Calculated properties

TiP-type HfAs
functional: OFR2
unit cell volume: 155.1 Å³
number of atoms in the cell: 8
volume per atom: 19.39 Å³

PtCo2NiSi4 (platinum cobalt nickel silicide) [Pm, No. 6]
functional: PET-OMat-S (machine-learned potential)
unit cell volume: 102.2 Å³
number of atoms in the cell: 8

Na2PbSnO4 (sodium lead tin oxide) [P-6m2, No. 187]
functional: r2SCAN meta-GGA
unit cell volume (8 atoms): 127.6 Å³
volume per atom: 15.95 Å³

sulvanite-type copper vanadium selenide
functional: r2SCAN meta-GGA
unit cell volume (Z = 1): 173.9 Å³

Tl4CoO3 (thallium cobalt oxide) [C2/c, No. 15]
functional: PBE+U
unit cell volume: 777.6 Å³
number of formula units Z: 4
volume per atom: 24.30 Å³

CdHg5S6 [P31m]
functional: PET-OMat-S (machine-learned potential)
unit cell volume: 322.5 Å³
number of atoms in the cell: 12

Ba4TiP4 (barium titanium phosphide) [P-43n, No. 218]
functional: r²SCAN+rVV10
unit cell volume (72 atoms): 2284 Å³

CdHgS2 (cadmium mercury sulfide) [P4/mmm, No. 123]
functional: MACE-MPA-0 (machine-learned potential)
unit cell volume: 85.97 Å³
number of formula units Z: 1

ZrMoGe (zirconium molybdenum germanide) [Pnma, No. 62]
functional: r2SCAN meta-GGA
unit cell volume (Z = 4): 209.5 Å³
volume per atom: 17.46 Å³

InGa2Ge (indium gallium germanide) [Pmmm, No. 47]
functional: r2SCAN meta-GGA
unit cell volume (Z = 1): 83.03 Å³

HfZrCN [R3m]
functional: SevenNet-0 (machine-learned potential)
unit cell volume (hexagonal axes): 149.5 Å³
number of formula units Z: 3
volume per atom: 12.46 Å³

KLuTe4 (potassium lutetium telluride) [P4/nbm, No. 125]
functional: PET-OMat-S (machine-learned potential)
unit cell volume: 410.8 Å³
number of formula units Z: 2

intermetallic SrMgAgAu [R3m, No. 160]
functional: r2SCAN meta-GGA
unit cell volume (hexagonal axes): 304.9 Å³
number of formula units Z: 3

intermetallic Th2NiRu [P2_1/m, No. 11]
functional: r2SCAN meta-GGA
unit cell volume: 176.7 Å³
number of atoms in the cell: 8

Ba2La4Al3Ti2WO18 [P-3]
functional: HSE06 hybrid DFT
unit cell volume (30 atoms): 354.0 Å³

HfVCSi [R3m, No. 160]
functional: r2SCAN meta-GGA
unit cell volume (hexagonal axes): 163.5 Å³
number of formula units Z: 3

Cs7RbHg4Ge4Te16 [F222, No. 22]
functional: HSEsol
unit cell volume: 4737 Å³
number of formula units Z: 4

Ba3P3O10Cl [Pca2_1, No. 29]
functional: AM05
unit cell volume: 1142 Å³
number of formula units Z: 4
volume per atom: 16.79 Å³

barium aluminum oxide (BaAl2O4) [R3, No. 146]
functional: r2SCAN meta-GGA
unit cell volume (hexagonal axes): 334.5 Å³
number of atoms in the cell: 21

TmPt2B (thulium platinum boride) [P6_222, No. 180]
functional: r2SCAN meta-GGA
unit cell volume (12 atoms): 190.4 Å³

CsErZnTe3 [Cmcm]
functional: revPBE
unit cell volume: 942.2 Å³
number of atoms in the cell: 24

Ca3Mg21Ti4O32 [Cmmm]
functional: HSE06 hybrid DFT
unit cell volume: 1260 Å³
number of formula units Z: 2

In2PAs [P-4m2]
functional: DFT (PBE)
unit cell volume: 112.0 Å³
number of formula units Z: 1

ZrBrCl [P4/nmm, No. 129]
functional: DFT (PBE)
unit cell volume: 138.7 Å³
number of atoms in the cell: 6